DFT results

AlIr₂Nb (space group No. 225) by LDA => volume of the conventional unit cell 236.2 Å³, number of formula units Z 4
CaCrFeC2 (space group I-4m2) by r2SCAN => unit cell volume (Z = 2) 124.8 Å³
IrSnY₃ (space group No. 63) by r2SCAN => volume of the unit cell 542.0 Å³, number of atoms in the cell 20
Ni₂Pt₇ (space group No. 162) by r2SCAN => unit-cell volume (Z = 1) 131.0 Å³, volume per atom 14.56 Å³